Calculated properties

## TiVN₂ (R-3m)
PET-OMat-S (machine-learned potential) results
unit cell volume (hexagonal axes): 220.7 Å³
number of formula units Z: 6

## IrCo₂Si₆ (P-3m1)
LDA results
cell volume: 117.8 Å³
number of atoms in the cell: 9

## BaFe₂PAs (I4mm)
PBEsol results
unit-cell volume: 180.1 Å³
number of atoms in the cell: 10

## K₃HoV₂O₈ (P-3m1)
r2SCAN results
volume of the unit cell: 226.5 Å³
number of atoms in the cell: 14

## In₂Ga₂AlSb₅ (I-4m2)
SCAN+rVV10 results
volume of the unit cell (20 atoms): 616.9 Å³

## KNdCl₄ (P4/mmm)
r²SCAN+rVV10 results
unit cell volume: 166.5 Å³
number of formula units Z: 1

## HfZrSe₄ (Cmmm)
PET-OMat-S (machine-learned potential) results
conventional cell volume: 320.4 Å³
number of atoms in the cell: 12

## MgHgZn₂S₄ (I-42m)
r2SCAN results
cell volume V (16 atoms): 348.4 Å³

## Rb₇Ca₂Y₇Se₁₆ (R3m)
r²SCAN+rVV10 results
cell volume (hexagonal axes, Z = 3): 2861 Å³

## CsKRb₂Mg₄P₄ (I4mm)
r²SCAN+D3(BJ)-ATM results
unit-cell volume: 634.8 Å³
number of formula units Z: 2

## iridium ditelluride (C2/m)
PBEsol results
conventional cell volume: 421.1 Å³
number of atoms in the cell: 18

## PtCuAgSb (F-43m)
HISS+SOC results
volume of the conventional unit cell: 268.5 Å³
number of formula units Z: 4